DFT results

[LDA] VCo3Al2 (space group P4/mmm), +2.4% uniaxial strain along [001], other dimensions held: density of states within about 0.2 eV of the Fermi level = 1.186 states/eV per atom, spin polarisation near the Fermi level = 4.69 %, largest spin moment on one atom = 0.297 μB
[rev-vdW-DF2] ZrAu3 (space group Pmmn): density of states within about 0.2 eV of the Fermi level = 0.498 states/eV per atom
[HSEsol] Ta2WSiC4 (space group P3m1), -0.8% biaxial strain in the (0001) plane: density of states within about 0.2 eV of the Fermi level = 0.341 states/eV per atom, energy relative to the unstrained cell = 1.731 meV/atom, mean in-plane stress, positive in tension = -2.886 GPa
[LDA (VWN)] Hf3NbN4 (space group P-6m2): density of states within about 0.2 eV of the Fermi level = 0.358 states/eV per atom
[optB86b-vdW] platinum ditelluride (PtTe₂) (space group P3̄m1): density of states within about 0.2 eV of the Fermi level = 0.430 states/eV per atom, mean Fermi velocity = 5.665 10⁵ m/s
[optB88-vdW] Sc4WRu5 (space group P4/mmm): density of states within about 0.2 eV of the Fermi level = 0.570 states/eV per atom
[HSE06] (001) ScYSi surface (space group I4/mmm), thickness t = 7.6 Å: density of states within about 0.2 eV of the Fermi level = 1.145 states/eV per atom
[PBEsol] CuCsAs (space group C2/m), -0.5% biaxial strain parallel to (100): density of states within about 0.2 eV of the Fermi level = 0.679 states/eV per atom